Simulation summary

| compound | symmetry | functional | result |
|---|---|---|---|
| h-BN | P63/mmc | DFT (LDA) | cell volume 34.81 Å³; number of atoms in the cell 4; volume per atom 8.702 Å³ |
| HfTaS2Se2 | C2/m | rVV10 | unit cell volume (Z = 2) 274.6 Å³ |
| TiSi | Cmmm | DFT-PBE | volume of the conventional unit cell (Z = 2) 58.58 Å³ |
| LaFeCo3B | P6/mmm | DFT-r2SCAN | cell volume V 157.0 Å³; number of atoms in the cell 12 |
| CdMg4S5 | R3m | DFT-PBEsol | unit-cell volume (hexagonal axes, 30 atoms) 689.7 Å³ |
| NaYZn(SO<sub>4</sub>)<sub>3</sub> | R3c | DFT-r2SCAN | unit cell volume (hexagonal axes) 1547 Å³; number of formula units Z 6; volume per atom 14.32 Å³ |
| Sr<sub>2</sub>MnPt<sub>7</sub>P<sub>3</sub> | I-4m2 | DFT-r2SCAN | volume of the conventional unit cell (26 atoms) 453.7 Å³; volume per atom 17.45 Å³ |
| CoPd6B3 | P63mc | DFT-r2SCAN | volume of the conventional unit cell 240.0 Å³; number of formula units Z 2; volume per atom 12.00 Å³ |
| Sr<sub>2</sub>Pt<sub>2</sub>Al<sub>3</sub>GaSi<sub>2</sub> | C2 | PET-OMat-S (machine-learned potential) | volume of the unit cell (20 atoms) 399.5 Å³; volume per atom 19.97 Å³ |
| Y<sub>3</sub>GeTe<sub>2</sub> | C2/m | DFT-PBEsol | unit cell volume 324.5 Å³; number of atoms in the cell 12 |
| Ta<sub>3</sub>Nb<sub>3</sub>Mo<sub>2</sub>WMn<sub>3</sub> | Imm2 | DFT-HSE06 | cell volume V 370.1 Å³; number of formula units Z 2 |
| Ag | - | DFT (LDA) | unit-cell volume (4 atoms) 64.52 Å³ |
| C3H10Cl2N2O4 | P-1 | rVV10 | cell volume 402.8 Å³; number of formula units Z 2 |
| gamma-CuI | F-43m | DFT (LDA) | cell volume (Z = 4) 202.1 Å³ |
| K<sub>3</sub>Cu<sub>3</sub>As<sub>2</sub> | R-3m | DFT-r2SCAN | unit cell volume (hexagonal axes) 586.8 Å³; number of formula units Z 3 |
| K<sub>2</sub>PtSe<sub>2</sub> | Immm | vdW-DF-cx | unit cell volume 265.5 Å³; number of formula units Z 2 |
| Ga3AlSb4 | P-43m | PET-OMAD-S (machine-learned potential) | volume of the conventional unit cell 229.4 Å³; number of atoms in the cell 8; volume per atom 28.67 Å³ |
| CaMnSb<sub>2</sub> | P4/nmm | DFT-r2SCAN | conventional cell volume (8 atoms) 209.1 Å³; volume per atom 26.14 Å³ |
| Eu<sub>2</sub>PBr | R-3m | r²SCAN+rVV10 | unit cell volume (hexagonal axes) 339.8 Å³; number of atoms in the cell 12 |
| MgAuAs | P6<sub>3</sub>/mmc | DFT-r2SCAN | cell volume (Z = 2) 118.6 Å³ |
| LaY<sub>2</sub>Cd<sub>3</sub> | P-3m1 | DFT-PBEsol | unit cell volume 158.6 Å³; number of atoms in the cell 6 |
| SiSe<sub>2</sub> | I-42d | DFT (LDA) | cell volume V (12 atoms) 291.4 Å³; volume per atom 24.28 Å³ |
| Ni<sub>2</sub>AlGe | P4/mmm | r²SCAN-L | unit cell volume 48.33 Å³; number of atoms in the cell 4; volume per atom 12.08 Å³ |
| TiMn<sub>2</sub>B<sub>6</sub> | R-3m | MACE-MPA-0 (machine-learned potential) | cell volume V (hexagonal axes, 27 atoms) 208.9 Å³ |
| NaRbKAs | F-43m | AM05 | unit-cell volume (16 atoms) 548.4 Å³ |
| ZrWO<sub>5</sub> | I4mm | DFT-PBEsol | volume of the conventional unit cell 273.5 Å³; number of formula units Z 2 |
| AgGaSn<sub>2</sub>Bi<sub>4</sub> | Cm | r²SCAN+rVV10 | conventional cell volume 4920 Å³; number of formula units Z 20 |
| MgCd<sub>5</sub>S<sub>6</sub> | P3m1 | PET-OMat-S (machine-learned potential) | unit cell volume 307.9 Å³; number of formula units Z 1 |
| Sr3OTe2 | P-3m1 | mBEEF | unit cell volume (Z = 1) 182.6 Å³ |
| GeH2 | P212121 | r²SCAN+rVV10 | cell volume 147.8 Å³; number of formula units Z 4 |
| V2Ti2CN | Pm | r²SCAN+D3(BJ) | conventional cell volume (6 atoms) 68.34 Å³ |
| Sr<sub>2</sub>ZnNSb | P2<sub>1</sub>/m | DFT-PBEsol | unit cell volume (Z = 2) 243.6 Å³ |